DFT results

LaMg11Cu [C2/m, monoclinic] / DFT-r2SCAN / minimum magnesium–copper bond distance d_min: 2.81 Å / d_NN(Mg–Mg): 2.85 Å / minimum lanthanum–magnesium bond distance d_min: 3.57 Å
CuTi(PO4)2 [P1, triclinic] / DFT-r2SCAN / minimum phosphorus–oxygen bond distance d_min: 1.48 Å / minimum titanium–oxygen bond distance d_min: 1.85 Å / minimum copper–oxygen bond distance d_min: 1.90 Å